Computed values

When orthoenstatite-type MgGeO3 is calculated with DFT (r2SCAN), the specific isochoric heat capacity cv at T = 298 K is 0.613 J/(g K).
When La4O4SeS2 in Amm2, No. 38 is calculated with DFT (r2SCAN), the specific isochoric heat capacity cv at T = 298 K is 0.318 J/(g K).
When NiSO4 in Pmn2_1, No. 31 is calculated with r²SCAN+U, the specific isochoric heat capacity cv at T = 298 K is 0.625 J/(g K).
When In2SrBa2As4 in C2/m, No. 12 is calculated with r²SCAN+rVV10, the specific isochoric heat capacity cv at T = 298 K is 0.244 J/(g K).
When Sr5OSe4 in I4, No. 79 is calculated with r²SCAN+rVV10, the specific isochoric heat capacity cv at T = 298 K is 0.311 J/(g K).
We ran r²SCAN+U on V2O2F3 in P-1, No. 2 and found that its specific isochoric heat capacity cv at T = 298 K is 0.712 J/(g K).
When LuP3O9 in Cc, No. 9 is calculated with DFT (r2SCAN), the specific isochoric heat capacity cv at T = 298 K is 0.496 J/(g K).
We ran DFT (r2SCAN) on InLaPO in R-3m, No. 166 and found that its specific isochoric heat capacity cv at T = 298 K is 0.299 J/(g K).
We ran DFT (r2SCAN) on CaHfO3 in R-3 and found that its specific isochoric heat capacity cv at T = 298 K is 0.368 J/(g K).
When Sr2GeAsN in P2_1/m, No. 11 is calculated with DFT (r2SCAN), the specific isochoric heat capacity cv at T = 298 K is 0.338 J/(g K).
We ran DFT (r2SCAN) on K3Si(NO3)F6 in P63/mmc and found that its specific isochoric heat capacity cv at T = 298 K is 0.811 J/(g K).
When BaVO2(AsO4) in P21/c is calculated with DFT (r2SCAN), the specific isochoric heat capacity cv at T = 298 K is 0.459 J/(g K).